Calculated properties

Crystal	Space group	Functional	Remark	Result
Sr₆Nb₂O₁₁ (strontium niobium oxide)	P1	r2SCAN	signs depend on the cell's orientation	Pockels tensor component r22 -0.78 pm/V; Pockels tensor component r21 -0.50 pm/V; Pockels tensor component r62 -0.42 pm/V; Pockels tensor component r32 0.33 pm/V; Pockels tensor component r61 -0.31 pm/V; Pockels tensor component r43 0.21 pm/V
Li₃AlGeO₅	Pna2₁	r2SCAN	signs depend on the cell's orientation	Pockels tensor component r33 1.85 pm/V; Pockels tensor component r42 -0.65 pm/V; Pockels tensor component r23 -0.45 pm/V; Pockels tensor component r51 -0.44 pm/V; Pockels tensor component r13 -0.33 pm/V
NaI₃O₈	P4̄	r2SCAN	signs depend on the cell's orientation	Pockels tensor component r41 -17.1 pm/V; Pockels tensor component r51 -6.83 pm/V; Pockels tensor component r63 -3.63 pm/V; Pockels tensor component r13 -2.64 pm/V
MgCdSe2	P3m1	r2SCAN and r2SCAN+rVV10	signs depend on the cell's orientation	Pockels tensor component r22 1.73 pm/V; Pockels tensor component r33 1.28 pm/V; Pockels tensor component r13 -0.98 pm/V; Pockels tensor component r51 -0.87 pm/V
SiP2Se6	R3	r2SCAN and r2SCAN+rVV10	signs depend on the cell's orientation	Pockels tensor component r22 2.86 pm/V; Pockels tensor component r33 1.20 pm/V; Pockels tensor component r41 0.44 pm/V; Pockels tensor component r11 0.15 pm/V; Pockels tensor component r13 -0.08 pm/V; Pockels tensor component r51 -0.04 pm/V
ordered BeTe₀.₅S₀.₅	I4̄2d	r2SCAN	signs depend on the cell's orientation	Pockels tensor component r63 -0.43 pm/V
Cu₃TaTe₂Se₂	Cmm2	r2SCAN and r2SCAN+rVV10	signs depend on the cell's orientation	Pockels tensor component r51 -1.60 pm/V; Pockels tensor component r13 -1.20 pm/V; Pockels tensor component r33 0.94 pm/V; Pockels tensor component r23 0.56 pm/V; Pockels tensor component r42 0.41 pm/V
AuSiAs	C2	r2SCAN	signs depend on the cell's orientation	Pockels tensor component r52 -0.42 pm/V; Pockels tensor component r22 0.10 pm/V